According to r2SCAN+SOC, neutral Cu on the Pd site (site 3 of 3) in CaPd6Cu6 (C2/m) (26-atom supercell) has a mean density of states in a window of roughly ±0.4 eV centred on EF of 0.329 states/eV per atom. According to DFT-r2SCAN, LuZn3WN5 (P2_1) has a formation energy per atom of -0.69 eV per atom. At the DFT-r2SCAN level, Ba2AlGe3 (Fmmm) shows an average net Bader charge per Ba atom of 1.19 e, an average net Bader charge per Al atom of 1.06 e and an average net Bader charge per Ge atom of -1.15 e. According to r2SCAN+rVV10, C26H28CoN6O8 (P-1) has a formation energy per atom of -0.30 eV per atom. According to DFT-r2SCAN, Zr2Pd2CuAuIn2 (P-4m2) has an ε2 at 0.5 eV excluding the intraband (Drude) term of 28, an ε2 at 0.75 eV excluding the intraband (Drude) term of 27, an ε2 at 1 eV excluding the intraband (Drude) term of 27, an ε2 at 1.25 eV excluding the intraband (Drude) term of 25, an ε2 at 1.5 eV excluding the intraband (Drude) term of 21 and an ε2 at 2 eV excluding the intraband (Drude) term of 11. At the r2SCAN+rVV10 level, Al2Sn2Se5 (C2/m) shows an EFG tensor eigenvalue Vzz for Al of -2.61 ×10²¹ V/m², an asymmetry parameter η of the Al EFG tensor of 0.19, an Al quadrupolar coupling magnitude of 9.24 MHz, a highest nuclear quadrupole resonance frequency of aluminum of 2.75 MHz, an EFG tensor eigenvalue Vzz for Sn of -2.43 ×10²¹ V/m² and an asymmetry parameter η of the Sn EFG tensor of 0.42. At the DFT-HSE06 level, Y4AgAuMg2 (P4/mmm) (superlattice with 1/1 periodicity) (remark: doubtful: it includes the strain energy of another functional's geometry) shows a formation energy per atom of -0.34 eV per atom. According to DFT-r2SCAN, CrNiAs (P-62m) has a real dielectric function ε1(633 nm) of 5.3 and an optical dielectric constant (imaginary part, 633 nm) of 19.